First-principles data

Sr2Pd3Bi in R-3m / r2SCAN / Sr 4d partial density of states at the Fermi level per eV per Sr atom 0.28 / Pd 4d partial density of states at the Fermi level per eV per Pd atom 0.21 / Bi 6s partial density of states at the Fermi level per eV per Bi atom 0.095 / Bi 6p partial density of states at the Fermi level per eV per Bi atom 0.29
Cu2PdTe4 in Imma / r2SCAN / Cu 3d partial density of states at the Fermi level per eV per Cu atom 0.29 / Pd 4d partial density of states at the Fermi level per eV per Pd atom 0.31 / Te 5s partial density of states at the Fermi level per eV per Te atom 0.023 / Te 5p partial density of states at the Fermi level per eV per Te atom 0.73
TiCuGeSi in P4/nmm / r2SCAN / Ti 3d partial density of states at the Fermi level per eV per Ti atom 1.10 / Cu 3d partial density of states at the Fermi level per eV per Cu atom 0.15 / Ge 4s partial density of states at the Fermi level per eV per Ge atom 0.012 / Ge 4p partial density of states at the Fermi level per eV per Ge atom 0.29 / Si 3p partial density of states at the Fermi level per eV per Si atom 0.20
C14 SrMg2 / r2SCAN / Sr 4d partial density of states at the Fermi level per eV per Sr atom 0.97
Ca4Ni3(CN)2C in C2/m / r2SCAN / Ca 3d partial density of states at the Fermi level per eV per Ca atom 0.37 / Ni 3d partial density of states at the Fermi level per eV per Ni atom 0.47 / C 2p partial density of states at the Fermi level per eV per C atom 0.32 / N 2p partial density of states at the Fermi level per eV per N atom 0.21
Ni2GaGe in P21 / r2SCAN / Ni 3d partial density of states at the Fermi level per eV per Ni atom 0.47 / Ga 4s partial density of states at the Fermi level per eV per Ga atom 0.064 / Ga 4p partial density of states at the Fermi level per eV per Ga atom 0.23 / Ge 4s partial density of states at the Fermi level per eV per Ge atom 0.084 / Ge 4p partial density of states at the Fermi level per eV per Ge atom 0.28
Ta2Zn3Al3 in Pmmm / r2SCAN / Ta 5d partial density of states at the Fermi level per eV per Ta atom 0.73 / Zn 3d partial density of states at the Fermi level per eV per Zn atom 0.014 / Al 3p partial density of states at the Fermi level per eV per Al atom 0.16
NbGe in Cmcm / r2SCAN / Nb 4d partial density of states at the Fermi level per eV per Nb atom 0.67 / Ge 4s partial density of states at the Fermi level per eV per Ge atom 0.010 / Ge 4p partial density of states at the Fermi level per eV per Ge atom 0.12
Mg2Rh5CuSi2 in P4/mbm / r2SCAN / Rh 4d partial density of states at the Fermi level per eV per Rh atom 0.51 / Cu 3d partial density of states at the Fermi level per eV per Cu atom 0.25 / Si 3p partial density of states at the Fermi level per eV per Si atom 0.24
Sc3Ag in Immm / r2SCAN / Sc 3d partial density of states at the Fermi level per eV per Sc atom 1.17 / Ag 4d partial density of states at the Fermi level per eV per Ag atom 0.091
WFeRu2 in P4/mmm / r2SCAN / W 5d partial density of states at the Fermi level per eV per W atom 0.36 / Fe 3d partial density of states at the Fermi level per eV per Fe atom 0.67 / Ru 4d partial density of states at the Fermi level per eV per Ru atom 0.72
Pt2Cu5Al in Pbam / r2SCAN / Pt 5d partial density of states at the Fermi level per eV per Pt atom 0.19 / Cu 3d partial density of states at the Fermi level per eV per Cu atom 0.083 / Al 3p partial density of states at the Fermi level per eV per Al atom 0.29